Computed values

Task: estimate the r²SCAN+rVV10 result for (H3O)2UF6 (C2/m).
Answer: electric field gradient V_zz at O -13.3 ×10²¹ V/m², asymmetry parameter η of the O EFG tensor 0.01, magnitude of the O quadrupole coupling constant 8.22 MHz and highest NQR transition frequency for O 2.46 MHz

Q: What does r2SCAN give for RuNiMg₂Ge₂ (Ibam, No. 72)?
A: The electric field gradient V_zz at Mg is -1.12 ×10²¹ V/m², the asymmetry parameter η of the Mg EFG tensor is 0.14, the magnitude of the Mg quadrupole coupling constant is 5.37 MHz, the highest NQR transition frequency for Mg is 1.60 MHz, the electric field gradient V_zz at Ni is 0.97 ×10²¹ V/m² and the asymmetry parameter η of the Ni EFG tensor is 0.99.